First-principles data

crystal & space group & method & result \\
\hline
In2AuPd & P-3m1, #164 & PBEsol & volume of the unit cell 83.28 Å³; number of formula units Z 1 \\
WZrSi4 & F222, #22 & PBE & unit cell volume 364.0 Å³; number of formula units Z 4 \\
Li2Rb2SiO4 & C2/m, #12 & optB88-vdW & unit cell volume 217.9 Å³; number of formula units Z 2; volume per atom 12.10 Å³ \\
CuCo6 & C2/m, #12 & r2SCAN & unit cell volume (14 atoms) 152.6 Å³; volume per atom 10.90 Å³ \\
Sn9C & Cm & PBE & volume of the conventional unit cell (Z = 2) 644.7 Å³ \\
MnLi2I4 & I-42m, #121 & r2SCAN+rVV10 & volume of the conventional unit cell (Z = 2) 490.0 Å³ \\
TaCeBaKO6 & F-43m, #216 & r2SCAN+rVV10 & cell volume 602.0 Å³; number of formula units Z 4 \\
Sc3YS6 & P21/m, #11 & r2SCAN & unit cell volume 407.0 Å³; number of formula units Z 2 \\
Pb2Cs2I3Br3 & Pmm2, #25 & PBEsol & cell volume 448.0 Å³; number of formula units Z 1; volume per atom 44.80 Å³ \\
AuInSn2 & P4mm & PET-OMAD-S (machine-learned potential) & unit cell volume (4 atoms) 93.07 Å³ \\
ordered InAl0.5Ga0.5S3 & Cm, #8 & PBE & volume of the unit cell 433.6 Å³; number of atoms in the cell 20; volume per atom 21.68 Å³ \\
V2CrS4 & P-1, #2 & SevenNet-0 (machine-learned potential) & unit-cell volume (7 atoms) 108.1 Å³ \\